Zr6MnRu5 (Immm); r²SCAN; interband ε2 (0.5 eV) 22; interband ε2 (0.75 eV) 15; interband ε2 (1 eV) 20; interband ε2 (1.25 eV) 22; interband ε2 (1.5 eV) 23; interband ε2 (2 eV) 27